Simulation summary

formula  space group  case  theory  remark  result
monazite-type CaSeO<sub>4</sub>  P2<sub>1</sub>/c  -  r2SCAN shifted to the HSE06 gap  -  long-wavelength refractive index 1.75; electronic contribution to the dielectric constant 3.06; n at 589 nm 1.77; zero-frequency electronic birefringence Δn(0) 0.061; Δn(589 nm) 0.064; Abbe's number 55
La<sub>2</sub>MoO<sub>6</sub> (lanthanum molybdenum oxide)  P2<sub>1</sub>/c  -  r²SCAN  -  m*<sub>DOS</sub> (electrons) 2.4 m_e; effective density of states at the conduction band edge at 300 K 9.1e+19 cm^-3; energy separation to the next conduction band 0.16 eV; effective mass of a hole (m*<sub>h</sub>) 4.4 m_e; m*<sub>DOS</sub>,h 7.0 m_e; valence band effective density of states N<sub>v</sub> at 300 K 4.6e+20 cm^-3
Ba<sub>4</sub>NiOs<sub>2</sub>O<sub>12</sub> (barium nickel osmium oxide)  R-3m  -  r2SCAN+U  -  Drude plasma energy ħΩ_p 0.56 eV; v<sub>F</sub>,rms 0.90 ×10⁵ m/s; ρ·λ 151 ×10⁻¹⁶ Ω m²; min. plasma freq. 0.54 eV; largest principal value of ω<sub>p</sub> 0.57 eV; ρλ product along the best axis 148 ×10⁻¹⁶ Ω m²
Ca2FeAsO6  P4mm  -  r2SCAN+U  -  energy separation to the next valence band of the same spin 0.48 eV
RhCd<sub>3</sub>Cu<sub>4</sub> intermetallic  I4/mmm  -  PBEsol+DMFT  -  long-time d-shell moment in the paramagnet (maximum over sites) 0.064 μB; maximum short-time (τ = 0) d-shell moment 1.046 μB; quasiparticle mass enhancement 1.056
YTaGe (yttrium tantalum germanide)  I4/mmm  -  r²SCAN  -  zz component of the Y electric-field-gradient tensor in its principal axis system -3.30 ×10²¹ V/m²; Y-site field-gradient asymmetry parameter 0.00; zz component of the Ta electric-field-gradient tensor in its principal axis system 8.22 ×10²¹ V/m²; Ta-site field-gradient asymmetry parameter 0.68; size of the Ta NMR quadrupolar coupling C<sub>Q</sub> 630 MHz; maximum tantalum nuclear quadrupole resonance (NQR) frequency 128 MHz
MgSb4Se7  C2/m  -  r2SCAN+rVV10  -  valence-band separation E<sub>v1</sub> − E<sub>v2</sub> 0.57 eV
Fe<sub>2</sub>PtPd intermetallic  P2/m  platinum-site gold, 1 of 8 replaced  r²SCAN  -  electronic DOS in a window of about ±0.4 eV centered on the Fermi energy 0.604 states/eV per atom; spin polarization near the Fermi level -59.92 %; total magnetization of the cell 56.11 μB; maximum local spin moment 3.280 μB
Sr3Fe2NbO9  P-3m1  -  r2SCAN+U  has imaginary modes; may be too low, without LO-TO splitting  highest lattice vibrational frequency 835 1/cm
La<sub>2</sub>Pd<sub>4</sub>Pt<sub>3</sub> intermetallic  Fmmm  -  r²SCAN  -  theoretical band gap 0.00 eV
Pt<sub>4</sub>B (platinum boride)  I4<sub>1</sub>/amd  -  r²SCAN  -  reflectance at a wavelength of 450 nm 49 %; reflectance at a wavelength of 550 nm 55 %; reflectance at a wavelength of 633 nm 61 %; reflectance at a wavelength of 650 nm 62 %
ScTi3P2  I4mm  -  GGA-PBEsol  -  elastic stiffness constant C<sub>33</sub> 306.3 GPa; elastic stiffness constant C<sub>44</sub> 92.97 GPa; ν<sub>VRH</sub> 0.254; longitudinal sound velocity v<sub>l</sub> (polycrystalline) 7.389 km s⁻¹; v<sub>t</sub> (polycrystal) 4.245 km s⁻¹; θ<sub>D</sub> from the mean sound velocity 567.7 K